According to r²SCAN+rVV10, Mn3GeSeS3 (R3m) has a theoretical density of 4.68 g cm⁻³, an E_hull (compound itself excluded from the hull) of 87 meV per atom and a cohesive energy per atom of 4.10 eV per atom. At the r²SCAN+U level, Fe2LiF6 (P3) shows a largest local moment of 4.08 μB, a saturation magnetic polarisation Js of 0.64 T and an energy change from FM to the most stable non-FM ordering of -18 meV per magnetic atom. According to r²SCAN with spin-orbit coupling, SnPbRb2H2 (R3m) has a r²SCAN spin-splitting energy ΔE at the VBM of 0.000 meV, a valence-band-edge Rashba constant calculated with r²SCAN of 0.10 eV Å, a CBM spin splitting (r2SCAN) of 39 meV, a CBM Rashba splitting parameter calculated with r²SCAN of 3.14 eV Å and a uniaxial spin fraction at the CB edge (r2SCAN) of 50 %. According to PBEsol, AlGaSb2 (P-4m2) has a stiffness matrix element C13 of 38.95 GPa, a stiffness matrix element C33 of 80.76 GPa, a stiffness matrix element C44 of 37.92 GPa, a Poisson's ratio (Voigt–Reuss–Hill average) of 0.261, a Vickers hardness (empirical model) of 4.548 GPa and a polycrystalline longitudinal sound velocity of 4.371 km/s. When Al0.5Ga0.5Sb (alloy, F-43m) is measured, the Knoop hardness is 335 kgf/mm² (polycrystal). According to GW (G0W0@r²SCAN), AlBe2LiS4 (I-4) has a computed energy gap of 5.03 eV. At the r2SCAN level, Al2RhTi (P3m1) (at the lattice parameters of TiAgAl2) shows a density of states N(E) averaged over approximately EF ± 0.2 eV of 0.851 states/eV per atom, a Fermi velocity averaged over the Fermi surface of 2.670 10⁵ m/s, an isotropically averaged Drude plasma energy of 3.720 eV, a bare in-plane plasma frequency ωp,ab of 3.942 eV, a c-axis Drude plasma frequency of 3.230 eV and a direction-averaged ρλ of 10.41 10⁻¹⁶ Ω m². At the PET-OMat-S (machine-learned potential) level, Ti3Ta3Al2 (R32) shows a lowest ω_opt(Γ) (< 0 if imaginary) of 78.45 cm^-1. According to r²SCAN+U, MnCoF4 (P2/m) (remark: the magnetic order is undecided) has a largest local moment of 4.24 μB, a saturation magnetic polarisation Js of 0.32 T and an energy change from FM to the most stable non-FM ordering of -11.4 meV per magnetic atom. At the evGW0 level, MgKP (P4/nmm) shows a computed energy gap of 2.93 eV. According to LDA, L10 ZnPt (pressure: 2.5 GPa) has a lowest ω_opt(Γ) (< 0 if imaginary) of 169.1 cm^-1. According to r2SCAN, BeSrPH (P3m1) has a theoretical density of 3.49 g cm⁻³, an E_hull (compound itself excluded from the hull) of -80 meV per atom and a cohesive energy per atom of 3.70 eV per atom. At the r2SCAN level, Li2SiS3 (Cmc21) shows a volume per atom of 19.6 Å³/atom. At the GFN1-xTB (tight binding) level, B3N2P (I-4m2) shows a volume per atom of 7.8 Å³/atom. At the HSE06 level, ScMnO2F (Cc) shows a mean AM spin splitting at the HSE06 level of 0.051 eV. At the HSEsol level, PtK2As2 (Cmcm) shows a computed energy gap of 1.07 eV. At the PBE level, MoHfSi (P3m1) shows a volume per atom of 17.9 Å³/atom. According to WC, TaSiC2 (P3m1) has a density of states N(E) averaged over approximately EF ± 0.2 eV of 0.515 states/eV per atom and a Fermi velocity averaged over the Fermi surface of 3.188 10⁵ m/s. At the r2SCAN level, Al4Zr (Imma) shows a theoretical density of 3.89 g cm⁻³, an E_hull (compound itself excluded from the hull) of 90 meV per atom, a cohesive energy per atom of 4.34 eV per atom and a DOS at the Fermi level of 0.36 per eV per atom. At the a calculation of effective masses (r²SCAN on HSE06's structure, without spin-orbit coupling) level, PMW (R3) shows a r2SCAN-calculated average mh* of 0.86 m0, an electron effective mass for density of states calculations of 2.29 m0, an electron effective mass in the lightest direction of 1.14 m0, an effective electron mass mn* in the direction of largest mass of 1.61 m0, an interband spacing to the next-higher band at the electron band edge of 0.00 eV and a hole density-of-states effective mass of 1.91 m0. At the r2SCAN level, Pd3Rb2Te4 (Fddd) shows a Debye sound velocity of 1.27 km/s, a longitudinal sound velocity along the fastest direction of 2.60 km/s, a minimum sound velocity over all directions of 0.98 km/s, a longitudinal acoustic impedance of the polycrystalline aggregate of 12.7 MRayl and a Cahill's glass limit of the phonon thermal conductivity at room temperature of 0.25 W/(m K). At the r²SCAN+rVV10 level, NbSe2I2 (P-1) shows a static εr of 7.6. According to r2SCAN, FeLaN2 (I-42d) has a heat of formation of -0.77 eV per atom. At the r²SCAN+rVV10 level, Bi2Hg2Ba (P-3m1) shows a theoretical density of 9.25 g cm⁻³, an E_hull (compound itself excluded from the hull) of 94 meV per atom, a cohesive energy per atom of 2.14 eV per atom and a DOS at the Fermi level of 0.162 per eV per atom. According to r²SCAN+D4, Ge3HS5Cl (P1) has an exfoliation energy of 8.7 meV/Å^2.